Computed values

Calculations on GeI2 [P63mc] with r2SCAN+D4 yield a unit cell volume (Z = 2) of 217.7 Å³.
Calculations on alpha-germanium with GFN1-xTB (tight binding) yield a cell volume of 195.1 Å³, a number of atoms in the cell of 8 and a volume per atom of 24.38 Å³.
With r2SCAN+rVV10, we obtain for I2O5 (iodine(V) oxide) [#14] a unit-cell volume of 418.9 Å³ and a number of atoms in the cell of 28.
Calculations on beryllium zinc selenide (Be2Zn3Se5) [#160] with PET-MAD-S 1.6+D3(BJ) (machine-learned potential) yield a conventional cell volume (hexagonal axes) of 604.6 Å³ and a number of formula units Z of 3.
Calculations on S7F48Te [#229] with rev-vdW-DF2 yield a volume of the conventional unit cell of 1689 Å³ and a number of atoms in the cell of 112.
Calculations on the Ta-V-Ir compound Ta3VIr2 [#42] with PET-OMat-S (machine-learned potential) yield a cell volume (24 atoms) of 408.4 Å³.
With PBEsol, we obtain for La3YLu2Sb3Bi3 [#8] a unit-cell volume (24 atoms) of 751.6 Å³.
With r2SCAN+rVV10, we obtain for magnesium titanium bromide (MgTiBr6) [#148] a unit cell volume (hexagonal axes) of 635.0 Å³ and a number of atoms in the cell of 24.